Q: What does GGA-PBEsol give for orthorhombic ordered CaMg<sub>0.5</sub>Hg<sub>0.5</sub>NI (space group Cmm2)?
A: The volume of the unit cell (16 atoms) is 410.7 Å³.

Task: estimate the GGA-PBEsol result for Ti4Zr2Co5Rh (space group I4/mmm).
Answer: unit-cell volume 332.0 Å³, number of atoms in the cell 24 and volume per atom 13.83 Å³

Q: What does SevenNet-l3i5 (machine-learned potential) give for tetragonal Nd<sub>2</sub>NiO<sub>4</sub> (space group I4/mmm) (remark: not the ground state)?
A: The unit cell volume is 184.7 Å³, the number of atoms in the cell is 14 and the volume per atom is 13.19 Å³.

Q: What does PBE0 give for α-CaB<sub>4</sub>O<sub>7</sub>?
A: The unit-cell volume (Z = 8) is 961.0 Å³.

Q: What does r²SCAN give for tetragonal KMn<sub>3</sub>CuP<sub>3</sub> (space group P4/nmm)?
A: The unit cell volume (Z = 2) is 298.1 Å³.

Task: estimate the GGA-PBE result for tetragonal Sr<sub>3</sub>HfSn<sub>2</sub>O<sub>9</sub> (space group P4/mmm).
Answer: conventional cell volume 209.9 Å³, number of atoms in the cell 15 and volume per atom 14.00 Å³

Task: estimate the SevenNet-l3i5 (machine-learned potential) result for rhombohedral Pb<sub>2</sub>LaTaO<sub>6</sub> (space group R-3).
Answer: cell volume (hexagonal axes) 478.2 Å³, number of formula units Z 3 and volume per atom 15.94 Å³

Task: estimate the r2SCAN+U result for Sr15AgCu8O24 (space group C2).
Answer: volume of the unit cell 1382 Å³ and number of formula units Z 2

Task: estimate the MACE-MPA-0 (machine-learned potential) result for ReNiZn4Cd2 (space group P4/mmm, no. 123).
Answer: cell volume V (Z = 1) 121.8 Å³

Q: What does HSE06 give for rhombohedral CaZrO<sub>3</sub> (space group R-3c)?
A: The unit cell volume (hexagonal axes, 30 atoms) is 393.9 Å³ and the volume per atom is 13.13 Å³.

Q: What does GGA-PBE give for cubic ordered In<sub>0.25</sub>Ga<sub>0.75</sub>N (space group P-43m)?
A: The volume of the unit cell (8 atoms) is 101.9 Å³.

Q: What does MS0 give for monoclinic TaW<sub>2</sub>Mo (space group C2/m)?
A: The unit cell volume is 127.9 Å³ and the number of formula units Z is 2.

Q: What does GGA-PBE give for trigonal Y<sub>3</sub>ScO<sub>6</sub> (space group P3m1)?
A: The unit cell volume (Z = 1) is 131.9 Å³ and the volume per atom is 13.19 Å³.

Q: What does GGA-PBEsol give for rhombohedral In<sub>2</sub>Au<sub>3</sub>Sb<sub>5</sub> (space group R3m)?
A: The conventional cell volume (hexagonal axes, Z = 3) is 921.8 Å³ and the volume per atom is 30.73 Å³.

Q: What does r2SCAN+U give for LaCuO3 (space group Cmme)?
A: The cell volume (Z = 4) is 279.8 Å³.

Q: What does r2SCAN+rVV10 give for TlCl2 (space group R3m)?
A: The volume of the conventional unit cell (hexagonal axes, 18 atoms) is 712.8 Å³.

Task: estimate the GGA-PBEsol result for cubic Ca<sub>2</sub>PdCu (space group Fm-3m).
Answer: volume of the unit cell 337.4 Å³, number of formula units Z 4 and volume per atom 21.09 Å³

Task: estimate the r²SCAN result for orthorhombic Ir<sub>3</sub>NiSi<sub>2</sub> (space group Fmmm).
Answer: unit-cell volume (48 atoms) 684.9 Å³ and volume per atom 14.27 Å³

Q: What does GGA-PBEsol give for Ni2BeSi2 (space group P-3m1)?
A: The unit cell volume is 55.85 Å³, the number of atoms in the cell is 5 and the volume per atom is 11.17 Å³.

Task: estimate the r²SCAN result for cubic MnAl<sub>12</sub> (space group Im-3).
Answer: unit cell volume (26 atoms) 414.7 Å³ and volume per atom 15.95 Å³

Q: What does r²SCAN give for tetragonal Cs<sub>2</sub>Ba<sub>3</sub>Mn<sub>2</sub>Mo<sub>3</sub>O<sub>20</sub> (space group I-4)?
A: The unit-cell volume is 1084 Å³ and the number of formula units Z is 2.

Q: What does BLYP+U give for orthorhombic KHfF<sub>5</sub> (space group Immm)?
A: The volume of the conventional unit cell (14 atoms) is 300.5 Å³ and the volume per atom is 21.47 Å³.

Task: estimate the r²SCAN result for rhombohedral GdBiO<sub>3</sub> (space group R-3).
Answer: unit-cell volume (hexagonal axes, 30 atoms) 476.7 Å³

Task: estimate the r²SCAN result for tetragonal LaCo<sub>2</sub>B<sub>2</sub> (space group I4/mmm).
Answer: volume of the unit cell (Z = 2) 131.9 Å³

Task: estimate the GGA-PBEsol result for NaSrP (space group P-62m).
Answer: unit-cell volume (9 atoms) 222.7 Å³

Q: What does PBE+D3 give for hexagonal InBNP (space group P-6m2)?
A: The volume of the unit cell is 72.39 Å³, the number of formula units Z is 1 and the volume per atom is 18.10 Å³.

Task: estimate the r²SCAN result for triclinic La<sub>4</sub>Sc<sub>3</sub>InO<sub>12</sub> (space group P-1).
Answer: unit cell volume 271.2 Å³ and number of atoms in the cell 20

Task: estimate the HSE06 result for trigonal Ru<sub>2</sub>Al<sub>3</sub> (space group P-3m1).
Answer: cell volume V 75.64 Å³ and number of atoms in the cell 5

Q: What does r²SCAN give for trigonal K<sub>3</sub>Ag<sub>2</sub>Au<sub>2</sub>Se<sub>2</sub> (space group P-3m1)?
A: The volume of the unit cell (Z = 1) is 248.4 Å³ and the volume per atom is 27.60 Å³.

Q: What does optB88-vdW give for BaPd2Si (space group R-3m)?
A: The volume of the unit cell (hexagonal axes) is 278.1 Å³ and the number of formula units Z is 3.

Q: What does r2SCAN+rVV10 give for cubic BaSnO3 (space group Pm-3m)?
A: The volume of the unit cell is 69.85 Å³ and the number of formula units Z is 1.

Q: What does r²SCAN give for tetragonal TlAlP<sub>2</sub> (space group I-42d)?
A: The volume of the conventional unit cell is 378.1 Å³ and the number of atoms in the cell is 16.